Computed values

Formula & Symmetry & Functional & Mean atomic volume [A^3/atom] \\
\hline
Na3OI & Pm-3m & r2SCAN & 20 \\